DFT results

compound; space group; system; functional; remark; result; measured
alpha-vanadium(V) oxide; Pmmn, no. 59; T/K = 600; r²SCAN+rVV10; -; "lattice thermal conductivity (kL) 3.6 W/(m K); lattice thermal conductivity κl in the absence of isotopic disorder 3.6 W/(m K); κL at 100 nm grain size 3.2 W/(m K); phonon thermal diffusivity Dph 1.2 mm²/s; volumetric heat capacity at constant volume 3.01 MJ/(m³ K); heat-capacity-weighted anharmonic phonon linewidth as a percentage of frequency 5.5"; -
La2OS2; Cmc21, no. 36; T/K = 600; r2SCAN meta-GGA; -; "κL along a 1.7 W/(m K); lattice thermal conductivity along the b axis 0.81 W/(m K); c-axis phonon thermal conductivity kph 1.1 W/(m K)"; -
TbWB4; Pbam, no. 55; T/K = 300; r2SCAN meta-GGA; -; "κL along a 39 W/(m K); lattice thermal conductivity along the b axis 34 W/(m K); c-axis phonon thermal conductivity kph 48 W/(m K)"; -
ZnGa2Se2S2; C2; at 300 K; r2SCAN meta-GGA; -; "κL along a 9.1 W/(m K); lattice thermal conductivity along the b axis 13 W/(m K); c-axis phonon thermal conductivity kph 9.3 W/(m K)"; -
Bi2Se2S; R-3m, no. 166; T/K = 600; r²SCAN+rVV10; -; "lattice thermal conductivity (kL) 1.2 W/(m K); lattice thermal conductivity κl in the absence of isotopic disorder 1.2 W/(m K); κL at 100 nm grain size 0.97 W/(m K); phonon thermal diffusivity Dph 0.84 mm²/s; volumetric heat capacity at constant volume 1.46 MJ/(m³ K); heat-capacity-weighted anharmonic phonon linewidth as a percentage of frequency 7.4"; -
SrTa4O11; P6322, no. 182; T/K = 300; r2SCAN meta-GGA; -; "lattice thermal conductivity (kL) 2.3 W/(m K); lattice thermal conductivity κl in the absence of isotopic disorder 2.3 W/(m K); κL at 100 nm grain size 1.8 W/(m K); phonon thermal diffusivity Dph 0.97 mm²/s; volumetric heat capacity at constant volume 2.38 MJ/(m³ K); heat-capacity-weighted anharmonic phonon linewidth as a percentage of frequency 4.4"; -
La3(TeO6)(BO3); P63, no. 173; T/K = 300; r2SCAN meta-GGA; -; "lattice thermal conductivity (kL) 2.6 W/(m K); lattice thermal conductivity κl in the absence of isotopic disorder 2.7 W/(m K); κL at 100 nm grain size 1.9 W/(m K); phonon thermal diffusivity Dph 1.2 mm²/s; volumetric heat capacity at constant volume 2.19 MJ/(m³ K); heat-capacity-weighted anharmonic phonon linewidth as a percentage of frequency 2.0"; -
Ba2Ag2NpS5; C2/m, no. 12; T/K = 300; r²SCAN+rVV10; -; "κL along a 1.4 W/(m K); lattice thermal conductivity along the b axis 2.3 W/(m K); c-axis phonon thermal conductivity kph 1.1 W/(m K)"; -
ScGeNbO6; P42nm, no. 102; T/K = 600; r2SCAN meta-GGA; -; "lattice thermal conductivity (kL) 4.8 W/(m K); lattice thermal conductivity κl in the absence of isotopic disorder 4.8 W/(m K); κL at 100 nm grain size 4.1 W/(m K); phonon thermal diffusivity Dph 1.4 mm²/s; volumetric heat capacity at constant volume 3.46 MJ/(m³ K); heat-capacity-weighted anharmonic phonon linewidth as a percentage of frequency 5.2"; -
La3MoO6; R-3; at 600 K; r²SCAN+U; -; "κL along a 3.9 W/(m K); lattice thermal conductivity along the b axis 3.9 W/(m K); c-axis phonon thermal conductivity kph 2.7 W/(m K)"; -
CaMn8S16; P-3m1, no. 164; T/K = 300; r²SCAN+rVV10; "metallic, and in good metals electrons carry most of the heat; the lattice part leaves out scattering by electrons, so may be too high"; "κL along a 9.4 W/(m K); lattice thermal conductivity along the b axis 9.4 W/(m K); c-axis phonon thermal conductivity kph 1.7 W/(m K)"; -
YWB4; Pbam, no. 55; T/K = 300; r2SCAN meta-GGA; -; "lattice thermal conductivity (kL) 41 W/(m K); lattice thermal conductivity κl in the absence of isotopic disorder 44 W/(m K); κL at 100 nm grain size 13 W/(m K); phonon thermal diffusivity Dph 16 mm²/s; volumetric heat capacity at constant volume 2.56 MJ/(m³ K); heat-capacity-weighted anharmonic phonon linewidth as a percentage of frequency 0.37"; -
Ni(O2)F; C2221, no. 20; T/K = 300; r²SCAN+U; "metallic, and in good metals electrons carry most of the heat; the lattice part leaves out scattering by electrons, so may be too high"; "κL along a 1.1 W/(m K); lattice thermal conductivity along the b axis 3.2 W/(m K); c-axis phonon thermal conductivity kph 2.3 W/(m K)"; -
K2PdBrCl3; Amm2; at 300 K; r²SCAN+rVV10; -; "lattice thermal conductivity (kL) 0.77 W/(m K); lattice thermal conductivity κl in the absence of isotopic disorder 0.78 W/(m K); κL at 100 nm grain size 0.65 W/(m K); phonon thermal diffusivity Dph 0.57 mm²/s; volumetric heat capacity at constant volume 1.36 MJ/(m³ K); heat-capacity-weighted anharmonic phonon linewidth as a percentage of frequency 5.8"; -
SrFeTeO6; C2; at 300 K; r²SCAN+U; -; "κL along a 7.5 W/(m K); lattice thermal conductivity along the b axis 7.2 W/(m K); c-axis phonon thermal conductivity kph 4.2 W/(m K)"; -
CsZn4(BO3)3; P2/c; at 600 K; r2SCAN meta-GGA; -; "κL along a 0.89 W/(m K); lattice thermal conductivity along the b axis 1.3 W/(m K); c-axis phonon thermal conductivity kph 0.89 W/(m K)"; -
Mg2SeS; R-3m, no. 166; T/K = 300; r2SCAN meta-GGA; -; "κL along a 5.6 W/(m K); lattice thermal conductivity along the b axis 5.6 W/(m K); c-axis phonon thermal conductivity kph 5.5 W/(m K)"; -
bixbyite lutetia; -; T/K = 300; r2SCAN meta-GGA; -; "lattice thermal conductivity (kL) 14 W/(m K); lattice thermal conductivity κl in the absence of isotopic disorder 14 W/(m K); κL at 100 nm grain size 6.5 W/(m K); phonon thermal diffusivity Dph 5.7 mm²/s; volumetric heat capacity at constant volume 2.41 MJ/(m³ K); heat-capacity-weighted anharmonic phonon linewidth as a percentage of frequency 1.3"; thermal conductivity = 12.6 W/(m K) (bixbyite)
CoTeSe2; P21/m; at 300 K; r²SCAN+rVV10; "metallic, and in good metals electrons carry most of the heat; the lattice part leaves out scattering by electrons, so may be too high"; "lattice thermal conductivity (kL) 1.6 W/(m K); lattice thermal conductivity κl in the absence of isotopic disorder 1.6 W/(m K); κL at 100 nm grain size 1.3 W/(m K); phonon thermal diffusivity Dph 0.90 mm²/s; volumetric heat capacity at constant volume 1.73 MJ/(m³ K); heat-capacity-weighted anharmonic phonon linewidth as a percentage of frequency 3.8"; -
CaAl2Sb2O7; R32; at 600 K; r2SCAN meta-GGA; -; "κL along a 2.8 W/(m K); lattice thermal conductivity along the b axis 2.8 W/(m K); c-axis phonon thermal conductivity kph 2.2 W/(m K)"; -
LiCrS2; P-3m1, no. 164; T/K = 600; r2SCAN meta-GGA; -; "lattice thermal conductivity (kL) 4.4 W/(m K); lattice thermal conductivity κl in the absence of isotopic disorder 4.5 W/(m K); κL at 100 nm grain size 3.8 W/(m K); phonon thermal diffusivity Dph 1.7 mm²/s; volumetric heat capacity at constant volume 2.54 MJ/(m³ K); heat-capacity-weighted anharmonic phonon linewidth as a percentage of frequency 5.9"; -
strontium sulfate; P6422, no. 181; T/K = 300; r2SCAN meta-GGA; -; "κL along a 2.0 W/(m K); lattice thermal conductivity along the b axis 2.0 W/(m K)"; SrSO4 (celestite, Pnma): thermal conductivity = 1.88 W/(m K) (single crystal, 273 K, crystal orientation unknown)
Y2CuAuO4; P-6m2, no. 187; T/K = 600; r2SCAN meta-GGA; -; "κL along a 4.8 W/(m K); lattice thermal conductivity along the b axis 4.8 W/(m K); c-axis phonon thermal conductivity kph 4.7 W/(m K)"; -
rutile nickel(II) fluoride; P42/mnm, no. 136; T/K = 600; r²SCAN+U; -; "lattice thermal conductivity (kL) 8.1 W/(m K); lattice thermal conductivity κl in the absence of isotopic disorder 8.1 W/(m K); κL at 100 nm grain size 6.6 W/(m K); phonon thermal diffusivity Dph 2.3 mm²/s; volumetric heat capacity at constant volume 3.55 MJ/(m³ K); heat-capacity-weighted anharmonic phonon linewidth as a percentage of frequency 3.3"; -